DFT results

When the (101̄0) facet of Zr₅AlSn₃ in P6₃/mcm, #193 (Sn termination above Zr) is calculated with r2SCAN, the surface energy is 1.42 J m⁻².
We ran r2SCAN on La₅Ru₂Zn in I4/mcm, #140 and found that its shortest La–Ru bond length is 2.86 Å and its shortest La–Zn bond length is 3.40 Å.
We ran AM05 on NiAg₈ in I4/mmm, #139 and found that its V/N is 15.9 Å³ per atom.
When PbPu2O6 in C2/m is calculated with HSE06, the computed minimum direct energy gap is 3.04 eV.
When the (100) facet of Cs₃Co(NO₂)₆ in Fm3̄, #202 (half a plane of Cs termination above 2 O) is calculated with r²SCAN+U, the occupied surface-state energy relative to the VBM is 0.12 eV and the tensile surface stress τ averaged over in-plane directions is 0.1 N/m.
We ran r2SCAN on YCuSe2 in P-421m and found that its formation energy per atom is -1.38 eV per atom.
We ran r2SCAN on La₂AuSi in Amm2, #38 and found that its C44 is 19.8 GPa, its C55 is 28.1 GPa and its C66 is 46.7 GPa.
When the (001) facet of Ba₂Cu(PO₄)₂ in C2/m, #12 (O termination above O and Ba, from the bulk band edges) is calculated with r2SCAN, the E_vac − E_VBM is 5.77 eV.
When SrFeAl₃ in Pm3̄m, #221 is calculated with r2SCAN, the mean Bader charge on strontium atoms is 1.22 e, the mean Bader charge on iron atoms is -4.25 e and the mean Bader charge on aluminum atoms is 1.01 e.
We ran r2SCAN on Rh2PtSb in P4/mmm and found that its L* is 85, its CIELAB red-green coordinate a* is -1, its CIE b* is 2 and its colour coordinate C* (CIELAB) is 2.
When NaSrYH₆ in P3, #143 is calculated with r2SCAN, the bulk modulus is 41 GPa.
We ran r²SCAN with HSE06 band edges on zinc on the indium site in ZnIn₂SnP₄ in I4̄2m, #121 (at the allowed chemical potentials that minimize its formation energy) and found that its defect formation energy at mid-gap is 0.18 eV.
When MnNiF₆ in R3̄, #148 is calculated with r2SCAN, the lowest ω_opt(Γ) (< 0 if imaginary) is 142.7 cm-1.
When MgB₂SeS₃ in Cm, #8 (+2.25% biaxial (100) strain at constant perpendicular cell length) is calculated with DD-r²SCANH, the computed VBM–CBM gap is 3.41 eV.
We ran r²SCAN+rVV10 on β-HfMo2O8 in C2/c and found that its V/N is 12.7 Å³ per atom.
When Ba₂TiOF₆ in Cc, #9 is calculated with r2SCAN, the energy above the convex hull is 7 meV atom⁻¹, the E_coh is 5.67 eV per atom and the density ρ is 4.89 g cm⁻³.
We ran r2SCAN on Co₂NiAl in P4/mmm, #123 ([110] axis strained uniaxially by -1%) and found that its lowest ω_opt(Γ) (< 0 if imaginary) is 182.8 cm-1.
We ran r²SCAN+U on Fe(SO4)F in C2/c and found that its magnetic moment is 0.00 μB/atom.
When HgCd₂ZnSb₄ in I2₁2₁2₁, #24 is calculated with r2SCAN, the r2SCAN phonon thermal conductivity in the a direction at 300 K from Boltzmann transport theory is 1.48 W/(m K), the lattice thermal conductivity along the b axis at 300 K (BTE, r2SCAN) is 1.33 W/(m K), the phonon thermal conductivity along the c axis at 300 K from r2SCAN Boltzmann transport calculations is 1.15 W/(m K), the phonon mean-free-path at a normalised accumulated thermal conductivity of 0.5 at 300 K (Peierls–Boltzmann equation, r²SCAN) is 50.7 nm, the isotropic average of the lattice thermal conductivity tensor at 300 K without isotopic disorder (phonon Boltzmann equation, r2SCAN meta-GGA) is 1.32 W/(m K) and the Γ_4ph/Γ_total of heat-carrying phonons at 300 K (r2SCAN, BTE) is 14.1 %.
When Sn₄HgPbS₂Te₄ in Cm, #8 is calculated with PBEsol, the lowest ω_opt(Γ) (< 0 if imaginary) is 25.28 cm-1.
We ran SevenNet-0 (machine-learned potential) on BiSO in I4/mmm, #139 and found that its c44 is 9.54 GPa and its isotropic Poisson ratio (VRH) is 0.390.
We ran r2SCAN on the (120) facet of ZnGeP₂ in Pna2₁, #33 and found that its surface energy is 0.78 J m⁻².
We ran PBEsol on Ca₂MgS₃ in P3̄m1, #164 and found that its lowest ω_opt(Γ) (< 0 if imaginary) is 128.4 cm-1, its one-third of the trace of the high-frequency dielectric tensor is 5.376, its polarization-averaged long-wavelength refractive index is 2.318 and its birefringence (ne − no) is 0.004.
When BaFe₂Nb₂(PO₄)₆ in R3, #146 is calculated with r²SCAN+U, the mean Bader charge on barium atoms is 1.70 e, the mean Bader charge on iron atoms is 2.10 e, the mean Bader charge on niobium atoms is 3.01 e, the mean Bader charge on phosphorus atoms is 3.90 e and the mean Bader charge on oxygen atoms is -1.47 e.
We ran r2SCAN on BaCu₄As₂ in Cmmm, #65 and found that its modulus of the arsenic nuclear quadrupole coupling e²Qq/h is 39.6 MHz and its highest-frequency As NQR line is 21.5 MHz.
When Ga₂AlP₃ in I4̄m2, #119 is calculated with G0W0 with the Wannier-Mott model (from r²SCAN) (remark: with the binding by the Wannier-Mott model), the G0W0-BSE energy of the first direct exciton is 2.72 eV.
We ran r²SCAN+rVV10 on C4H16N2O10 in P-1 and found that its formation energy per atom is -0.61 eV per atom.
When BaPd₄BiAs₂ in P4/mmm, #123 is calculated with r2SCAN, the V/N is 22.3 Å³ per atom.
We ran r2SCAN on MgTi₂ in I4/mmm, #139 and found that its bare Drude plasma energy is 2.82 eV, its smallest principal Drude plasma energy ħω_p is 2.16 eV, its lowest volume plasmon energy Ep is 12.72 eV, its solar absorptivity of the opaque material is 40 %, its visible light transmission (VLT) through a 10 nm film is 15 % and its energy width ΔE of the hyperbolic window is 0.00 eV.
We ran r2SCAN on monoclinic Li₂ZrO₃ and found that its bulk modulus is 110 GPa.
When rhombohedral scandium chloride (0001) grown on monoclinic vanadium pentoxide (001) is calculated with r²SCAN+rVV10, the ideal work of separation (W_sep) is 0.154 J m⁻², the minimum distance across the interface d_min is 3.14 Å and the interface dipole is -0.0158 eV.
When KTlS in P3m1, #156 (using the RbTlS cell parameters) is calculated with HSE06, the computed minimum direct band gap is 2.241 eV.